Computed values

We ran r2SCAN on Li3Pt intermetallic in P63/mmc and found that its magnetic moment is 0.00 μB per formula unit.

When iron platinum boride (FePtB2) in Amm2 is calculated with LDA (remark: another spin order may be lower), the magnetic moment is 0.83 μB per formula unit.